orthorhombic Zn2La [No. 74] was studied in DFT (r2SCAN), where its plasma energy (a) equals 3.8 eV, its plasma energy (b) equals 3.7 eV and its plasma energy (c) equals 3.6 eV.

vanadium aluminum carbide MAX phase [No. 194] was studied in DFT (r2SCAN), where its plasma energy equals 4.1 eV, its root mean square Fermi speed equals 0.34 ×10⁶ m/s, its states of both spins at Fermi level equals 0.67 per eV per atom, its electron phonon coupling lambda equals 0.35, its transport electron phonon coupling equals 0.37 and its phonon energy below which half of the transport coupling lies equals 34 meV.

tetragonal Co2ErB2 [No. 139] was studied in DFT (r2SCAN), where its plasma energy (a) equals 4.1 eV and its plasma energy (c) equals 5.4 eV.

hexagonal cesium graphite [No. 191] was studied in DFT (r2SCAN), where its plasma energy (a) equals 4.7 eV and its plasma energy (c) equals 0.92 eV. In the lab, CsC8 (phase not stated) shows a plasma energy of 2 eV (single crystal, along c, approximate, effective Drude value, E parallel to c, polarized optical reflectance).

Within DFT (r2SCAN), tetragonal Ni4ErAs2 [No. 136] is found to have a plasma energy of 2.9 eV, a root mean square Fermi speed of 0.27 ×10⁶ m/s, a coupling weighted logarithmic mean phonon energy of 17 meV, a coupling weighted root mean square phonon energy of 20 meV, a lambda times mean square phonon energy of 94 meV² and a phonon energy below which half of lambda lies of 18 meV.

tetragonal Zn2AuBaGe [No. 107] was studied in PBEsol + spin-orbit coupling, where its plasma energy equals 4.9 eV, its root mean square Fermi speed equals 0.73 ×10⁶ m/s, its states of both spins at Fermi level equals 0.37 per eV per atom, its electron phonon coupling lambda equals 0.43, its transport electron phonon coupling equals 0.42 and its phonon energy below which half of the transport coupling lies equals 9.9 meV.

Within DFT (r2SCAN), tetragonal Pt8Ti [No. 139] is found to have a plasma energy (a) of 5.8 eV and a plasma energy (c) of 6.2 eV.

Within PBEsol + spin-orbit coupling, hexagonal Ga5PtSc3 [No. 189] is found to have a plasma energy (a) of 2.4 eV and a plasma energy (c) of 2.9 eV.

Within PBEsol + spin-orbit coupling, tetragonal IrRuBaGe2 [No. 119] is found to have a plasma energy of 3.5 eV, a root mean square Fermi speed of 0.50 ×10⁶ m/s, a coupling weighted logarithmic mean phonon energy of 13 meV, a coupling weighted root mean square phonon energy of 18 meV, a lambda times mean square phonon energy of 76 meV² and a phonon energy below which half of lambda lies of 12 meV.

cubic BiBa3O [No. 221] was studied in DFT (r2SCAN), where its plasma energy equals 3.4 eV, its root mean square Fermi speed equals 0.50 ×10⁶ m/s, its states of both spins at Fermi level equals 0.57 per eV per atom, its electron phonon coupling lambda equals 0.40, its transport electron phonon coupling equals 0.42 and its phonon energy below which half of the transport coupling lies equals 8.5 meV.

trigonal Bi2AuPd [No. 164] was studied in DFT (r2SCAN), where its plasma energy (a) equals 6.8 eV and its plasma energy (c) equals 5.3 eV.

hexagonal Al5W [No. 182] was studied in PBEsol + spin-orbit coupling, where its plasma energy equals 3.9 eV, its root mean square Fermi speed equals 0.73 ×10⁶ m/s, its states of both spins at Fermi level equals 0.16 per eV per atom, its electron phonon coupling lambda equals 0.16, its transport electron phonon coupling equals 0.16 and its phonon energy below which half of the transport coupling lies equals 26 meV.

hexagonal SnAl5Ba5 [No. 187] was studied in DFT (r2SCAN), where its plasma energy equals 2.3 eV, its root mean square Fermi speed equals 0.52 ×10⁶ m/s, its states of both spins at Fermi level equals 0.24 per eV per atom, its electron phonon coupling lambda equals 0.31, its transport electron phonon coupling equals 0.32 and its phonon energy below which half of the transport coupling lies equals 10 meV.

Within DFT (r2SCAN), rhombohedral Mo3W [No. 166] is found to have a plasma energy (a) of 8.1 eV and a plasma energy (c) of 8.2 eV.

hexagonal SnRhY [No. 189] was studied in PBEsol + spin-orbit coupling, where its plasma energy equals 3.2 eV, its root mean square Fermi speed equals 0.36 ×10⁶ m/s, its coupling weighted logarithmic mean phonon energy equals 8.6 meV, its coupling weighted root mean square phonon energy equals 13 meV, its lambda times mean square phonon energy equals 93 meV² and its phonon energy below which half of lambda lies equals 11 meV.

Within DFT (r2SCAN), cubic Be13Ca [No. 226] is found to have a plasma energy of 3.1 eV, a root mean square Fermi speed of 0.58 ×10⁶ m/s, a states of both spins at Fermi level of 0.10 per eV per atom, an electron phonon coupling lambda of 0.19, a transport electron phonon coupling of 0.20 and a phonon energy below which half of the transport coupling lies of 60 meV.

Within PBEsol + spin-orbit coupling, monoclinic PtNiSi2 [No. 11] is found to have a plasma energy of 4.5 eV, a root mean square Fermi speed of 0.50 ×10⁶ m/s, a states of both spins at Fermi level of 0.42 per eV per atom, an electron phonon coupling lambda of 0.39, a transport electron phonon coupling of 0.45 and a phonon energy below which half of the transport coupling lies of 17 meV.

Within DFT (r2SCAN), tetragonal ScGeSe [No. 129] is found to have a plasma energy (a) of 6.5 eV and a plasma energy (c) of 1.4 eV.

BaIr2P2 [I4/mmm] was studied in PBEsol + spin-orbit coupling, where its plasma energy (a) equals 4.1 eV and its plasma energy (c) equals 4.0 eV.

Within DFT (r2SCAN), tetragonal ZnPd4Mg3 [No. 139] is found to have a plasma energy (a) of 5.9 eV and a plasma energy (c) of 8.2 eV.

rhombohedral Rh9Y4Ge5 [No. 166] was studied in DFT (r2SCAN), where its plasma energy equals 3.4 eV, its root mean square Fermi speed equals 0.39 ×10⁶ m/s, its coupling weighted logarithmic mean phonon energy equals 12 meV, its coupling weighted root mean square phonon energy equals 16 meV, its lambda times mean square phonon energy equals 120 meV² and its phonon energy below which half of lambda lies equals 13 meV.

rhombohedral In3Cu8Y [No. 160] was studied in DFT (r2SCAN), where its plasma energy (a) equals 3.9 eV and its plasma energy (c) equals 3.4 eV.

tetragonal Ag2BaGe2 [No. 139] was studied in DFT (r2SCAN), where its plasma energy equals 5.2 eV, its root mean square Fermi speed equals 0.82 ×10⁶ m/s, its states of both spins at Fermi level equals 0.35 per eV per atom, its electron phonon coupling lambda equals 0.39, its transport electron phonon coupling equals 0.39 and its phonon energy below which half of the transport coupling lies equals 12 meV.

MnRh4 [I4/m] was studied in DFT (PBEsol), where its plasma energy (carriers by spin, each) equals 3.3 eV, its states at Fermi level (carriers by spin, each) equals 0.60 per eV per atom, its electron phonon coupling lambda (carriers by spin, each) equals 0.45 and its transport electron phonon coupling (carriers by spin, each) equals 0.45.

Within PBEsol + spin-orbit coupling, orthorhombic lanthanum ditelluride [No. 28] is found to have a plasma energy (a) of 5.5 eV and a plasma energy (c) of 0.72 eV.

hexagonal Rh3PrB2 [No. 191] was studied in DFT (r2SCAN), where its plasma energy equals 5.0 eV, its root mean square Fermi speed equals 0.49 ×10⁶ m/s, its coupling weighted logarithmic mean phonon energy equals 15 meV, its coupling weighted root mean square phonon energy equals 23 meV, its lambda times mean square phonon energy equals 440 meV² and its phonon energy below which half of lambda lies equals 13 meV.

Hf2Pd [I4/mmm] was studied in DFT (r2SCAN), where its plasma energy equals 4.8 eV, its root mean square Fermi speed equals 0.55 ×10⁶ m/s, its states of both spins at Fermi level equals 0.56 per eV per atom, its electron phonon coupling lambda equals 0.36, its transport electron phonon coupling equals 0.35 and its phonon energy below which half of the transport coupling lies equals 11 meV.

Within DFT (r2SCAN), Pd2In3 [P-3m1] is found to have a plasma energy of 5.8 eV, a root mean square Fermi speed of 0.98 ×10⁶ m/s, a coupling weighted logarithmic mean phonon energy of 11 meV, a coupling weighted root mean square phonon energy of 13 meV, a lambda times mean square phonon energy of 42 meV² and a phonon energy below which half of lambda lies of 12 meV.

Within PBEsol + spin-orbit coupling, L12 lanthanum tristannide is found to have a plasma energy of 6.6 eV, a root mean square Fermi speed of 0.82 ×10⁶ m/s, a coupling weighted logarithmic mean phonon energy of 9.1 meV, a coupling weighted root mean square phonon energy of 10 meV, a lambda times mean square phonon energy of 85 meV² and a phonon energy below which half of lambda lies of 8.9 meV.

cubic AlY3N [No. 221] was studied in DFT (r2SCAN), where its plasma energy equals 3.2 eV, its root mean square Fermi speed equals 0.47 ×10⁶ m/s, its coupling weighted logarithmic mean phonon energy equals 21 meV, its coupling weighted root mean square phonon energy equals 27 meV, its lambda times mean square phonon energy equals 160 meV² and its phonon energy below which half of lambda lies equals 19 meV.

B20 AlPt was studied in DFT (r2SCAN), where its plasma energy equals 2.9 eV, its root mean square Fermi speed equals 0.60 ×10⁶ m/s, its coupling weighted logarithmic mean phonon energy equals 15 meV, its coupling weighted root mean square phonon energy equals 21 meV, its lambda times mean square phonon energy equals 68 meV² and its phonon energy below which half of lambda lies equals 13 meV.

orthorhombic LiN [No. 71] was studied in DFT (r2SCAN), where its plasma energy equals 3.8 eV, its root mean square Fermi speed equals 0.53 ×10⁶ m/s, its states of both spins at Fermi level equals 0.18 per eV per atom, its electron phonon coupling lambda equals 0.28, its transport electron phonon coupling equals 0.35 and its phonon energy below which half of the transport coupling lies equals 34 meV.